Mg3Ir3Zn2B in P-62m by r2SCAN meta-GGA → elastic constant (C11) 283 GPa, elastic constant (C12) 121 GPa, elastic constant (C13) 80.3 GPa, elastic constant (C33) 296 GPa, elastic constant (C44) 78.6 GPa
Al3 Ti2 W1 in No. 164 by HSE06 hybrid DFT → calculated band gap 0.00 eV
Mg4 Ni1 O5 in No. 12 by r²SCAN+U → elastic constant (C46) 11.1 GPa
Ca3 Ge1 N3 in No. 148 by derived from AFQMC on cohesion (with the RPA's size correction) → correlation contribution to the cohesive energy 2.06 eV per atom